Calculated properties

Q: What does OFR2 give for InAu5Al (P4/mmm)?
A: The conventional cell volume (7 atoms) is 126.3 Å³ and the volume per atom is 18.04 Å³.

Task: estimate the DFT (PBEsol) result for LiSbS2 (R-3m).
Answer: cell volume (hexagonal axes, 12 atoms) 237.0 Å³

Q: What does DFT (PBEsol) give for Cs3NbO4 (Imm2)?
A: The unit-cell volume (16 atoms) is 408.1 Å³.

Task: estimate the PET-OMat-S (machine-learned potential) result for Ti3Ru2Pt (P4/mmm).
Answer: unit cell volume (Z = 1) 90.22 Å³

Task: estimate the PET-OMat-S (machine-learned potential) result for CsNaCd8Bi6 (Pmmm).
Answer: cell volume 538.7 Å³ and number of formula units Z 1

Task: estimate the DFT (PBEsol) result for CuAu-ordered Ga2SbAs (P-4m2).
Answer: unit cell volume (4 atoms) 102.3 Å³

Q: What does HSE06 hybrid DFT give for Mg3HfSn4I18 (C2)?
A: The unit cell volume (Z = 2) is 2337 Å³.

Task: estimate the DFT (PBEsol) result for LaRhPtSi2 (P4/nmm).
Answer: unit cell volume (10 atoms) 175.0 Å³ and volume per atom 17.50 Å³

Q: What does r2SCAN meta-GGA give for VW2CAs (Cmcm)?
A: The volume of the conventional unit cell (20 atoms) is 263.2 Å³.

Task: estimate the r2SCAN meta-GGA result for ZrMnAl2 (P4/mmm).
Answer: unit-cell volume 66.24 Å³, number of atoms in the cell 4 and volume per atom 16.56 Å³

Q: What does DFT-LDA give for diamond cubic Si?
A: The volume of the unit cell (8 atoms) is 159.9 Å³.

Q: What does r2SCAN meta-GGA give for TiNbMoAl (P4mm)?
A: The volume of the conventional unit cell (4 atoms) is 65.60 Å³.

Q: What does r2SCAN meta-GGA give for YThRh6H2 (Fm-3m)?
A: The unit cell volume (Z = 4) is 550.8 Å³ and the volume per atom is 13.77 Å³.

Task: estimate the DFT (PBEsol) result for Ta8Au (I4/mmm).
Answer: unit cell volume (Z = 2) 315.7 Å³

Task: estimate the DFT (PBEsol) result for Mg2La3Ga (Cmmm).
Answer: unit cell volume 338.8 Å³, number of atoms in the cell 12 and volume per atom 28.23 Å³

Q: What does DFT-LDA give for Sr2MgZnBi4 (I-4m2)?
A: The unit cell volume (16 atoms) is 457.8 Å³.